DFT results

Calculations on A15 trivanadium silicide with r2SCAN+D3 yield a magnetic moment of 0.8 μB/formula unit.

Calculations on IrAg in #123 with LDA yield a net moment m per formula unit of 0.00 μ_B.

Calculations on Ni2P2O7 in P-31m with r2SCAN+U yield a total spin moment of 0.00 μB per formula unit.

With r2SCAN+rVV10, we obtain for TiTaO4 in Cmmm a magnetic moment per formula unit of 0.88 μB.

Calculations on AlSr2SbO5 in #2 with r²SCAN yield a magnetic moment per formula unit of 0.00 μB.

Calculations on W12NbSc7O48 in #1 with r²SCAN (remark: the magnetic order is undecided) yield a net magnetic moment of 2.00 μB/formula unit.

With r²SCAN, we obtain for Co16Hf6Si7 in #225 a total magnetic moment per formula unit of 0.00 μB.

Calculations on Ag4Ti3 in #139 with r2SCAN+rVV10 (remark: other calculations of this phase find no net moment) yield a net magnetic moment of 0.80 μB per formula unit.

Calculations on copper(II) metasilicate (CuSiO3) in #14 with r2SCAN+U yield a net magnetic moment of 0.00 μB per formula unit.

With r²SCAN, we obtain for CaNi in Pm-3m a total magnetic moment of 0.2 μB/formula unit.

Calculations on CoMnTi2 in #123 with LDA yield a total spin moment of 0.00 μB/formula unit.

Calculations on TiFeGe in P-62m with r²SCAN yield a magnetic moment of 0.00 μB/formula unit.